{"formula": "monoclinic TaFeCa2O6", "sg": "P21/c", "xc": "r2SCAN+U", "remark": "without LO-TO splitting", "highest-frequency Γ mode without LO–TO splitting [cm^-1]": 813}
{"formula": "tetragonal Ga2LaSb", "sg": "P4/mmm", "xc": "r2SCAN", "calculated band gap including spin-orbit coupling [eV]": 0.00}
{"formula": "hexagonal Au2Nb", "sg": "P6/mmm", "xc": "r2SCAN", "R(450 nm) [%]": 56, "R(550 nm) [%]": 64, "R(633 nm) [%]": 66, "R(650 nm) [%]": 66}
{"formula": "Ti2GeC MAX phase", "sg": "P63/mmc", "xc": "r2SCAN", "absorption cross section per unit volume of a small sphere in water from 400 to 700 nm [μm²/μm³]": 13, "absorption cross section per unit volume of a small sphere in water from 700 to 1350 nm [μm²/μm³]": 6.1}
{"formula": "BiSbO4", "sg": "P-1", "xc": "r2SCAN", "modulus of rigidity [GPa]": 59, "modulus of elasticity in tension [GPa]": 153}
{"formula": "Cd2HgS2Se", "sg": "P1", "xc": "PBEsol", "softest optical mode frequency at q = 0 (negative if unstable) [cm^-1]": 29.35}
{"formula": "tetragonal TiLaN2", "sg": "P4/nmm", "case": "(103) surface plane", "xc": "PBEsol", "remark": "perhaps lowered by a distortion", "γ_surf [J m⁻²]": 1.26}
{"formula": "rhombohedral Au2PtMg4", "sg": "R-3m", "xc": "r2SCAN", "resistivity × MFP, worst axis [×10⁻¹⁶ Ω m²]": 19.3}